At the BLYP level, TiAg2Sb [P4/mmm] shows an E_f of -0.01 eV per atom.

At the DFT-r2SCAN level, NaCl-type thulium monoantimonide shows an E_f of -1.32 eV per atom.

At the DFT-PBEsol level, potassium cyanide [Pmmn] shows an E_f of -0.23 eV per atom. When KCN (Fm-3m) is measured, the formation enthalpy is -113 kJ/mol (298 K).

According to DFT-r2SCAN, FrAgF6 [R-3m] has an E_f of -1.51 eV per atom.

According to r²SCAN+rVV10, C14H22O4 [P-1] has an E_f of -0.26 eV per atom.

At the DFT-r2SCAN level, HfPd4Zn5 [P4/mmm] shows an E_f of -0.51 eV per atom.

At the PET-OMat-S (machine-learned potential) level, Au3B2 [Imma] shows an E_f of 0.63 eV per atom.

At the DFT-r2SCAN level, CaTiC (calcium titanium carbide) [Cmme] shows an E_f of -0.61 eV per atom.

At the DFT-HSE06 level, RbLiMoO4 [P31c] shows an E_f of -2.20 eV per atom.

At the r²SCAN+rVV10 level, RbCaYBr₆ (rubidium calcium yttrium bromide) [P-31c] shows an E_f of -2.17 eV per atom.

According to DFT-r2SCAN, Na₂AcPuO₆ (sodium actinium plutonium oxide) [P2₁/c] has an E_f of -2.62 eV per atom.

At the vdW-DF2 level, ErPdBi [F-43m] shows an E_f of -0.84 eV per atom.

According to DFT-r2SCAN, BaTi₂TeO₈ [C2/m] has an E_f of -2.56 eV per atom.

At the SevenNet-l3i5 (machine-learned potential) level, CuInSn₆ intermetallic [R-3] (remark: doubtful: it relaxed to a cell whose proportions differ from the given one's by over 8%) shows an E_f of 0.08 eV per atom.

According to DFT-r2SCAN, Ca5V3O13 [P63/m] has an E_f of -3.02 eV per atom.

At the r²SCAN-L level, Pd₃Bi intermetallic [Pmmn] shows an E_f of -0.23 eV per atom.

According to r²SCAN+rVV10, Ag₂₃Cd₁₅Zn₆S₉ (silver cadmium zinc sulfide) [P-4m2] has an E_f of -0.31 eV per atom.

At the PET-OMat-S (machine-learned potential) level, CaMg₂PdPt intermetallic [Cmcm] shows an E_f of -0.69 eV per atom.

At the DFT-r2SCAN level, Ni₅Sb₄O₁₅ [P-3] shows an E_f of -1.34 eV per atom.

At the DFT-r2SCAN level, La₂PtO₄ (lanthanum platinum oxide) [I4/mmm] shows an E_f of -2.74 eV per atom.

At the SevenNet-l3i5 (machine-learned potential) level, Y₂Sb (yttrium antimonide) [P4/nmm] shows an E_f of -0.83 eV per atom.

At the DFT (LDA) level, Pt5PbGe [P4/mmm] shows an E_f of -0.24 eV per atom.

According to DFT-r2SCAN, CaSc₂Au₂ intermetallic [P4/mbm] has an E_f of -0.66 eV per atom.

According to DFT-PBEsol, Rh₂Cu₇ intermetallic [P-31m] has an E_f of 0.02 eV per atom.

At the r²SCAN+rVV10 level, CsTiP₂S₈ [Cc] shows an E_f of -0.84 eV per atom.

At the DFT-r2SCAN level, copper(II) orthophosphate [R3] shows an E_f of -1.58 eV per atom. Experiment gives Cu3(PO4)2 (P-1) a formation enthalpy of -1.779 eV/atom (298 K).

According to r²SCAN+U, AgFe₂CrOF₈ [Pnma] has an E_f of -2.40 eV per atom.

At the HSE06+D3 level, PbBi₇O₈Cl₈ [I4mm] shows an E_f of -1.29 eV per atom.

At the DFT-r2SCAN level, Ni₉IrGe₂ (nickel iridium germanide) [P4/mmm] shows an E_f of -0.12 eV per atom.

According to r²SCAN+rVV10, NaPb2GaI6 [R3] has an E_f of -0.75 eV per atom.

At the DFT-r2SCAN level, CaNi₉Zn₂ intermetallic [P4/mbm] shows an E_f of -0.12 eV per atom.

At the DFT-r2SCAN level, TaMoRhPt intermetallic [Pmmm] shows an E_f of -0.50 eV per atom.